KBaVO4 (space group Pnma) by r2SCAN (remark: elastically unstable) → stiffness coefficient c<sub>44</sub> -1.4 GPa, stiffness coefficient c<sub>55</sub> 31.7 GPa, stiffness coefficient c<sub>66</sub> 25.2 GPa
KY<sub>2</sub>CuS<sub>4</sub> (space group Cmcm, No. 63), conduction-band electrons by HSE06+SOC → Seebeck coefficient S at T = 600 K and doping concentration 1e+18 cm⁻³ -566 uV/K, Seebeck coefficient S at T = 600 K and doping concentration 1e+19 cm⁻³ -369 uV/K, Seebeck coefficient S at T = 600 K and doping concentration 1e+20 cm⁻³ -184 uV/K, Seebeck coefficient S at T = 600 K and doping concentration 1e+21 cm⁻³ -46 uV/K
Ba<sub>2</sub>NiIrGa<sub>6</sub> (space group R-3m, No. 166) by r2SCAN → ε″ (interband, 0.5 eV) 35, ε″ (interband, 0.75 eV) 48, ε″ (interband, 1 eV) 37, ε″ (interband, 1.25 eV) 30, ε″ (interband, 1.5 eV) 25, ε″ (interband, 2 eV) 22
AuInGeS<sub>3</sub> (space group Cmcm, No. 63), free holes by HSE06+SOC → Seebeck coefficient S at T = 900 K and doping concentration 1e+18 cm⁻³ 597 uV/K, Seebeck coefficient S at T = 900 K and doping concentration 1e+19 cm⁻³ 400 uV/K, Seebeck coefficient S at T = 900 K and doping concentration 1e+20 cm⁻³ 207 uV/K, Seebeck coefficient S at T = 900 K and doping concentration 1e+21 cm⁻³ 70 uV/K
YbCdPb (space group P-62m, No. 189) by r2SCAN → λ 0.24, proportion of the total e-ph coupling strength λ carried by the three lowest-lying branches 35 %, superconducting critical temperature T<sub>c</sub> 0.00 K, anisotropic T<sub>c</sub> 0.00 K, phonon-enhanced Sommerfeld coefficient 3.3 mJ/(K² mol of formula units), electronic density of states N(E<sub>F</sub>) for both spin directions 0.37 per eV per atom
CoCuZnGa (space group P4mm, No. 99) by r2SCAN → unscreened Drude ħω_p 5.24 eV, lowest plasmon energy 15.03 eV, −ε′/ε″ (633 nm) 0.32, solar absorptance α<sub>s</sub> (opaque) 40 %, visible light transmittance of a 10 nm film 31 %, ⟨ε<sub>2</sub>^inter⟩ (800–2500 nm) 26
Hf2FeAg (space group P4/mmm) by r2SCAN → logarithmic derivative of the magnetic moment with respect to volume 2.16, hydrostatic bulk modulus 127 GPa
Na<sub>3</sub>La<sub>2</sub>ScSe<sub>6</sub> (space group C2/m, No. 12) by r²SCAN+rVV10 → energy above the convex hull 24 meV per atom, crystal binding energy relative to isolated atoms 4.62 eV per atom, calculated density 4.56 g cm⁻³
AgAlCr<sub>4</sub>Se<sub>8</sub> (space group F-43m, No. 216), evaluated at temperature T = 600 K by r2SCAN → median heat-carrier MFP 70 nm, median group velocity of heat-carrying phonons 2.2 km/s, τ<sub>median</sub> of heat-conducting phonons 25 ps
Mg<sub>2</sub>Al<sub>2</sub>Te<sub>2</sub>Se<sub>3</sub> (space group P-3m1, No. 164) by r²SCAN+rVV10 → highest lattice vibrational frequency 469 cm-1, mean vibrational frequency 178 cm-1, Debye temperature from the mean phonon frequency 342 K, largest phonon band gap 77 cm-1, ZPE 33.1 meV per atom, constant-volume specific heat (Cv, 298 K) 0.349 J/g·K
YMg3AsP2 (space group P63mc) by r2SCAN → calculated density 3.12 g cm⁻³, energy relative to competing phases 46 meV per atom, crystal binding energy relative to isolated atoms 3.77 eV per atom
RhPtSn (space group P6<sub>3</sub>/mmc, No. 194) by r2SCAN → Rh 4d PDOS at E<sub>F</sub> (states/eV/Rh atom) 0.46, Pt 5d PDOS at E<sub>F</sub> (states/eV/Pt atom) 0.26, Sn 5s PDOS at E<sub>F</sub> (states/eV/Sn atom) 0.021, Sn 5p PDOS at E<sub>F</sub> (states/eV/Sn atom) 0.17
Bi<sub>2</sub>SO<sub>6</sub> (space group Ccce, No. 68) by PBEsol+D3(BJ) (remark: doubtful: it includes the strain energy of another functional's geometry) → formation energy from the elements -1.48 eV per atom
Pt3Cu2 (space group P-3m1) by HSE06 → lowest zone-centre optic mode frequency (negative when imaginary) 36.30 cm-1
RbTlGa<sub>2</sub>F<sub>8</sub> (space group I-4, No. 82) by r2SCAN → formation energy from the elements -2.76 eV per atom
CdCN2 (space group R-3m), +4.5% shear strain between [0001] and [11-20] by HSE06 → lowest zone-centre optic mode frequency (negative when imaginary) 172.9 cm-1
Ce<sub>4</sub>CmO<sub>10</sub> (space group I4/mmm, No. 139) by HSE06 → calculated energy band gap 1.37 eV
Hf<sub>6</sub>GaSn<sub>2</sub> (space group P-62m, No. 189) by r2SCAN → density of states at the Fermi level with spin-orbit coupling 0.50 per eV per atom
LaNi (space group P6<sub>3</sub>/mmc, No. 194) by HSE12s+SOC → calculated energy band gap 0.00 eV [observed: LaNi (Cmcm): band gap 0 eV (a metal, no gap)]
Gd2OSeF2 (space group P63/m) by r²SCAN shifted to the HSE06 gap → static refractive index n(0) 2.12, clamped-ion dielectric permittivity ε(∞) 4.48, optical constant n at 589 nm 2.18, static electronic birefringence 0.092, Δn(589 nm) 0.109, constringence 24
ErPdIn (space group P-62m) by r2SCAN → average Bader volume of Er 16.4 Å³, average Bader volume of Pd 24.2 Å³, average Bader volume of In 22.9 Å³
La2YScO8 (space group Cm) by PBEsol → static relative permittivity 17.6
AgAl, (100) slab, t<sub>film</sub> ≈ 9 Å, surface ∥ parent {110}_cubic, outermost Al → In by LDA → workfunction 4.18 eV
ThAs<sub>8</sub>O<sub>18</sub> (space group C2/c, No. 15) by r2SCAN → hole effective mass m<sub>h</sub>* at 15° from [001] 2.3 m₀, hole eff. mass (b direction) 3.3 m₀, effective mass of holes at 15° to the bc-plane normal 4.3 m₀